DFT results

GeO8Sr6 in Fm-3m was studied in r2SCAN+D3(BJ)-ATM, where its average high-frequency dielectric constant equals 3.425, its isotropically averaged refractive index n(λ → ∞) equals 1.851 and its refractive index difference ne − no equals 0.000.

NaBa2TaO5 in Immm was studied in r2SCAN+D3(BJ)-ATM, where its average high-frequency dielectric constant equals 3.837 and its isotropically averaged refractive index n(λ → ∞) equals 1.959.

Within GGA-PBEsol, wolframite InO4Ta in P2/c is found to have an average high-frequency dielectric constant of 4.954 and an isotropically averaged refractive index n(λ → ∞) of 2.226.

chalcopyrite AgAlTe2 (+1.6% [110] uniaxial strain, lateral dimensions fixed) was studied in GGA-PBEsol (remark: doubtful), where its average high-frequency dielectric constant equals 9.146 and its isotropically averaged refractive index n(λ → ∞) equals 3.024.